Simulation summary

strontium metavanadate (space group C2/m, #12) was studied in DFT (r2SCAN), where its b-axis hole mass m$_{h}$,b equals 5.8 mₑ, its m$_{h}$* (6° from a) equals 8.0 mₑ and its hole effective mass at 6° from the c* axis equals 13 mₑ.
SrN$_{2}$I$_{2}$ (space group C2/m, #12) was studied in r2SCAN+rVV10, where its E_above_hull equals 24 meV per atom, its cohesive energy (E$_{coh}$) equals 4.05 eV atom⁻¹, its calculated density equals 3.25 g/cc and its E$_{form}$ (SOC) equals -1.150 eV atom⁻¹.
Within TM, RbP$_{3}$ (space group I4/mcm, #140) is found to have a mean atomic volume of 32 Å³ per atom.
Nb$_{5}$Sb (space group Cmmm, #65) was studied in PET-MAD-S 1.6 (machine-learned potential), where its mean atomic volume equals 19 Å³ per atom.
Within PET-MAD-S 1.6 (machine-learned potential), Y2AuMg (space group Fm-3m) (on the lattice of Y2AuZn) is found to have a bulk modulus K of 81 GPa.
Within r2SCAN+rVV10 shifted to the HSE06 gap, PuH$_{2}$Br (space group R$\bar{3}$m, #166) is found to have a n(E ⊥ c) at 589 nm of 2.24 and a refractive index along the c axis at 589 nm of 2.16.
In$_{8}$CuY$_{2}$ (space group P4/mmm, #123) was studied in DFT (r2SCAN), where its calculated density equals 7.41 g/cc, its E$_{hull}$ (compound itself excluded from the hull) equals 19 meV per atom, its cohesive energy (E$_{coh}$) equals 3.23 eV atom⁻¹ and its density of states at the Fermi level equals 0.34 per eV per atom.
Within DFT (r2SCAN), La$_{4}$C$_{2}$N$_{5}$ (space group C2/m, #12) is found to have a g(E$_{F}$) of 0.25 per eV per atom.
Within r2SCAN + SOC, triclinic C12H16I3KMnO15 (space group P1) is found to have a MAE/V of 0.0036 MJ/m³, an E$_{MCA}$ of 0.013 meV per magnetic atom and a spin magnetization μ₀M of 0.10 T.
Cu2ZrTeSeS (space group C2/m) (at 300 K) was studied in DFT (r2SCAN), where its phonon frequency below which 50% of the heat is carried for a grain size of 100 nm equals 40 1/cm and its phonon frequency below which 90% of the heat is carried for a grain size of 100 nm equals 86 1/cm.
Within r2SCAN with HSE06 band edges, the S vacancy in stannite-type GaZn$_{2}$CuS$_{4}$ is found to have a trap level E$_{t}$ − E$_{v}$ (2+/0) of 0.75 eV, a trap depth E$_{c}$ − E$_{t}$ (2+/0) of 1.88 eV, a trap level E$_{t}$ − E$_{v}$ (0/1-) of 2.05 eV, a trap depth E$_{c}$ − E$_{t}$ (0/1-) of 0.58 eV, a trap level E$_{t}$ − E$_{v}$ (1-/2-) of 2.48 eV and a trap depth E$_{c}$ − E$_{t}$ (1-/2-) of 0.15 eV.
Within r2SCAN on a learned potential's paths, V$_{Ca}$ migration in BiCaO$_{2}$Cl (space group P2$_{1}$/m, #11) (ion charge: 2, path: the easiest) is found to have a migration barrier of 1.39 eV.